Calculations on the calcium aluminum chromium oxide Ca4Al6CrO16 in No. 82 with r2SCAN shifted to the HSE06 gap yield a long-wavelength limit of the optical refractive index n∞ of 1.65, an ion-clamped dielectric constant of 2.73, a 589 nm refractive index of 1.68, a long-wavelength birefringence of 0.001, a 589 nm birefringence of 0.002 and an Abbe number Vd of 31.
Calculations on the barium ruthenium iridium oxide Ba20Ru11IrO48 in No. 6 with r2SCAN shifted to the HSE06 gap yield a long-wavelength limit of the optical refractive index n∞ of 2.29, an ion-clamped dielectric constant of 5.23, a 589 nm refractive index of 2.54, a long-wavelength birefringence of 0.268, a 589 nm birefringence of 0.507 and a photon energy at which the direct absorption coefficient reaches 1 μm⁻¹ of 1.73 eV.
With r2SCAN shifted to the HSE06 gap, we obtain for NaHoWO4(SeO4) in I-4 a long-wavelength limit of the optical refractive index n∞ of 1.91, an ion-clamped dielectric constant of 3.65, a 589 nm refractive index of 1.94, a long-wavelength birefringence of 0.008, a 589 nm birefringence of 0.007 and an Abbe number Vd of 42.
With r2SCAN+rVV10 shifted to the HSE06 gap, we obtain for C6H9NO4 in No. 19 a long-wavelength limit of the optical refractive index n∞ of 1.62, an ion-clamped dielectric constant of 2.62, a 589 nm refractive index of 1.63, a long-wavelength birefringence of 0.056, a 589 nm birefringence of 0.060 and an Abbe number Vd of 62.
With r2SCAN shifted to the HSE06 gap, we obtain for BaO3 in Aea2 a long-wavelength limit of the optical refractive index n∞ of 1.71, an ion-clamped dielectric constant of 2.93, a 589 nm refractive index of 1.73, a long-wavelength birefringence of 0.103, a 589 nm birefringence of 0.107 and an Abbe number Vd of 47.
Calculations on the beryllium phosphide BeP2 in No. 15 with r2SCAN shifted to the HSE06 gap yield a long-wavelength limit of the optical refractive index n∞ of 2.94, an ion-clamped dielectric constant of 8.67, a 589 nm refractive index of 3.22, a long-wavelength birefringence of 0.031, a 589 nm birefringence of 0.043 and a photon energy at which the direct absorption coefficient reaches 1 μm⁻¹ of 2.19 eV.
With r2SCAN+U shifted to the HSE06 gap, we obtain for Ba3La2Cr2Ti3O15 in No. 65 a long-wavelength limit of the optical refractive index n∞ of 2.27, an ion-clamped dielectric constant of 5.14, a 589 nm refractive index of 2.36, a long-wavelength birefringence of 0.030, a 589 nm birefringence of 0.045 and an Abbe number Vd of 17.
With r2SCAN+rVV10 shifted to the HSE06 gap, we obtain for Sr2AsH in P21/c a long-wavelength limit of the optical refractive index n∞ of 2.49, an ion-clamped dielectric constant of 6.21, a 589 nm refractive index of 2.86, a long-wavelength birefringence of 0.032, a 589 nm birefringence of 0.101 and a photon energy at which the direct absorption coefficient reaches 1 μm⁻¹ of 2.35 eV.
Calculations on the yttrium indium chromium sulfide YIn2CrS6 in No. 146 with r2SCAN shifted to the HSE06 gap yield a long-wavelength limit of the optical refractive index n∞ of 2.71, an ion-clamped dielectric constant of 7.37, a 589 nm refractive index of 3.01, a long-wavelength birefringence of 0.010, a 589 nm birefringence of 0.018 and a photon energy at which the direct absorption coefficient reaches 1 μm⁻¹ of 2.67 eV.
With r2SCAN shifted to the HSE06 gap, we obtain for CdReO4F in C2/m a long-wavelength limit of the optical refractive index n∞ of 1.82, an ion-clamped dielectric constant of 3.32, a 589 nm refractive index of 1.86, a long-wavelength birefringence of 0.030, a 589 nm birefringence of 0.033 and an Abbe number Vd of 31.
Calculations on K3IrCl6 in P21/c with r2SCAN+rVV10 shifted to the HSE06 gap yield a long-wavelength limit of the optical refractive index n∞ of 1.78, an ion-clamped dielectric constant of 3.17, a 589 nm refractive index of 1.82, a long-wavelength birefringence of 0.011, a 589 nm birefringence of 0.013 and an Abbe number Vd of 30.
With r2SCAN+U shifted to the HSE06 gap, we obtain for Rb2UI4Cl2 in No. 12 a long-wavelength limit of the optical refractive index n∞ of 1.88, an ion-clamped dielectric constant of 3.53, a 589 nm refractive index of 1.95, a long-wavelength birefringence of 0.099, a 589 nm birefringence of 0.135 and a photon energy at which the direct absorption coefficient reaches 1 μm⁻¹ of 2.73 eV.
Calculations on BaFePoO6 in No. 5 with r2SCAN+U shifted to the HSE06 gap yield a long-wavelength limit of the optical refractive index n∞ of 2.20, an ion-clamped dielectric constant of 4.82, a 589 nm refractive index of 2.46, a long-wavelength birefringence of 0.317, a 589 nm birefringence of 0.596 and a photon energy at which the direct absorption coefficient reaches 1 μm⁻¹ of 1.90 eV.
Calculations on SbO(AsO4) in C2/c with r2SCAN shifted to the HSE06 gap yield a long-wavelength limit of the optical refractive index n∞ of 1.80, an ion-clamped dielectric constant of 3.23, a 589 nm refractive index of 1.83, a long-wavelength birefringence of 0.034, a 589 nm birefringence of 0.037 and an Abbe number Vd of 37.
Calculations on the lithium iron chromium oxide Li4FeCr3O8 in No. 12 with r2SCAN+U shifted to the HSE06 gap yield a long-wavelength limit of the optical refractive index n∞ of 2.05, an ion-clamped dielectric constant of 4.22, a 589 nm refractive index of 2.11, a long-wavelength birefringence of 0.172, a 589 nm birefringence of 0.202 and an Abbe number Vd of 23.
With r2SCAN+rVV10 shifted to the HSE06 gap, we obtain for SbSF in No. 62 a long-wavelength limit of the optical refractive index n∞ of 2.66, an ion-clamped dielectric constant of 7.10, a 589 nm refractive index of 2.93, a long-wavelength birefringence of 0.097, a 589 nm birefringence of 0.220 and a photon energy at which the direct absorption coefficient reaches 1 μm⁻¹ of 2.24 eV.
With r2SCAN+rVV10 shifted to the HSE06 gap, we obtain for C10H9BrRu in P21/m a long-wavelength limit of the optical refractive index n∞ of 1.89, an ion-clamped dielectric constant of 3.56, a 589 nm refractive index of 1.92, a long-wavelength birefringence of 0.240, a 589 nm birefringence of 0.280 and an Abbe number Vd of 33.
Calculations on the bismuth gold sulfide BiAu5S4 in No. 2 with r2SCAN shifted to the HSE06 gap yield a long-wavelength limit of the optical refractive index n∞ of 3.39, an ion-clamped dielectric constant of 11.5, a 589 nm refractive index of 3.72, a long-wavelength birefringence of 0.333, a 589 nm birefringence of 0.492 and a photon energy at which the direct absorption coefficient reaches 1 μm⁻¹ of 0.93 eV.
With r2SCAN shifted to the HSE06 gap+SOC, we obtain for the francium scandium fluoride FrScF4 in No. 63 a long-wavelength limit of the optical refractive index n∞ of 1.49, an ion-clamped dielectric constant of 2.22, a 589 nm refractive index of 1.50, a long-wavelength birefringence of 0.032, a 589 nm birefringence of 0.033 and an Abbe number Vd of 78.
With r2SCAN+rVV10 shifted to the HSE06 gap, we obtain for Cs6HCl2F3 in No. 12 a long-wavelength limit of the optical refractive index n∞ of 1.59, an ion-clamped dielectric constant of 2.53, a 589 nm refractive index of 1.61, a long-wavelength birefringence of 0.012, a 589 nm birefringence of 0.014 and an Abbe number Vd of 41.
With r2SCAN+U shifted to the HSE06 gap, we obtain for Li3FeV(P2O7)2 in No. 1 a long-wavelength limit of the optical refractive index n∞ of 1.62, an ion-clamped dielectric constant of 2.63, a 589 nm refractive index of 1.64, a long-wavelength birefringence of 0.038, a 589 nm birefringence of 0.044 and a photon energy at which the direct absorption coefficient reaches 1 μm⁻¹ of 4.25 eV.
Calculations on Li3BiZn2O6 in C2/m with r2SCAN shifted to the HSE06 gap yield a long-wavelength limit of the optical refractive index n∞ of 1.98, an ion-clamped dielectric constant of 3.93, a 589 nm refractive index of 2.04, a long-wavelength birefringence of 0.062, a 589 nm birefringence of 0.066 and an Abbe number Vd of 24.
With r2SCAN shifted to the HSE06 gap+SOC, we obtain for Pb(N3)Cl in No. 11 a long-wavelength limit of the optical refractive index n∞ of 2.33, an ion-clamped dielectric constant of 5.42, a 589 nm refractive index of 2.48, a long-wavelength birefringence of 0.752, a 589 nm birefringence of 0.906 and an Abbe number Vd of 11.
With r2SCAN+rVV10 shifted to the HSE06 gap, we obtain for the strontium gadolinium gold selenide SrGdAuSe3 in No. 63 a long-wavelength limit of the optical refractive index n∞ of 2.74, an ion-clamped dielectric constant of 7.51, a 589 nm refractive index of 3.10, a long-wavelength birefringence of 0.036, a 589 nm birefringence of 0.104 and a photon energy at which the direct absorption coefficient reaches 1 μm⁻¹ of 2.16 eV.